DFT-r2SCAN run on TaWNiCu [Pmmm] finished: volume of the unit cell = 55.43 Å³, number of formula units Z = 1
MACE-MPA-0 (machine-learned potential) run on Sn₂Ge₂SSe₃ [I4/mmm] finished: unit cell volume = 393.7 Å³, number of formula units Z = 2